ordered MgSe0.5S0.5 in P-4m2, holes | r2SCAN + SOC | Seebeck coefficient at 900 K (doping 1e+18 per cm³) 823 μV/K | Seebeck coefficient at 900 K (doping 1e+19 per cm³) 624 μV/K | Seebeck coefficient at 900 K (doping 1e+20 per cm³) 427 μV/K | Seebeck coefficient at 900 K (doping 1e+21 per cm³) 233 μV/K